First-principles data

DFT (r2SCAN) predicts that Ba2Ru2Ge2N in C2/m has a principal component of the electric field gradient at the barium site of -4.49 ×10²¹ V/m², a barium electric field gradient (EFG) asymmetry parameter of 0.75, a magnitude of CQ(Ba) of 25.6 MHz, a frequency of the uppermost Ba NQR line of 14.0 MHz, a principal component of the electric field gradient at the ruthenium site of 1.31 ×10²¹ V/m² and a ruthenium electric field gradient (EFG) asymmetry parameter of 0.85.
r²SCAN+U gives Na2FeSn(PO4)3 in C2 a principal component of the electric field gradient at the iron site of 2.09 ×10²¹ V/m², an iron electric field gradient (EFG) asymmetry parameter of 0.20, a principal component of the electric field gradient at the tin site of 1.04 ×10²¹ V/m² and a tin electric field gradient (EFG) asymmetry parameter of 0.79.
DFT (r2SCAN) predicts that La3Cu2Si3 in Cmcm has a principal component of the electric field gradient at the copper site of 7.39 ×10²¹ V/m², a copper electric field gradient (EFG) asymmetry parameter of 0.13, a magnitude of CQ(Cu) of 39.3 MHz and a frequency of the uppermost Cu NQR line of 19.7 MHz.
r²SCAN+rVV10 gives Ac2Ni2I in P-6m2 a principal component of the electric field gradient at the actinium site of -6.91 ×10²¹ V/m², an actinium electric field gradient (EFG) asymmetry parameter of 0.00, a principal component of the electric field gradient at the iodine site of 12.6 ×10²¹ V/m², an iodine electric field gradient (EFG) asymmetry parameter of 0.00, a magnitude of CQ(I) of 209 MHz and a frequency of the uppermost I NQR line of 62.8 MHz.
DFT (r2SCAN) gives Na5CuO2(OH)2 in Pnma a principal component of the electric field gradient at the copper site of -9.45 ×10²¹ V/m², a copper electric field gradient (EFG) asymmetry parameter of 0.06, a magnitude of CQ(Cu) of 50.3 MHz, a frequency of the uppermost Cu NQR line of 25.1 MHz, a principal component of the electric field gradient at the hydrogen site of 4.51 ×10²¹ V/m² and a hydrogen electric field gradient (EFG) asymmetry parameter of 0.01.
DFT (r2SCAN) gives YRhCu4 in Cmmm a principal component of the electric field gradient at the yttrium site of -5.90 ×10²¹ V/m², an yttrium electric field gradient (EFG) asymmetry parameter of 0.71, a principal component of the electric field gradient at the rhodium site of -10.5 ×10²¹ V/m² and a rhodium electric field gradient (EFG) asymmetry parameter of 0.61.
DFT (r2SCAN) gives Zr11Ni4Au9 in Cmmm a principal component of the electric field gradient at the nickel site of 4.89 ×10²¹ V/m², a nickel electric field gradient (EFG) asymmetry parameter of 0.39, a magnitude of CQ(Ni) of 19.1 MHz and a frequency of the uppermost Ni NQR line of 9.81 MHz.
r²SCAN+U gives NiGeO3 in Pmma a principal component of the electric field gradient at the nickel site of 14.8 ×10²¹ V/m², a nickel electric field gradient (EFG) asymmetry parameter of 0.08, a magnitude of CQ(Ni) of 57.9 MHz, a frequency of the uppermost Ni NQR line of 29.0 MHz, a principal component of the electric field gradient at the germanium site of -6.52 ×10²¹ V/m² and a germanium electric field gradient (EFG) asymmetry parameter of 0.77.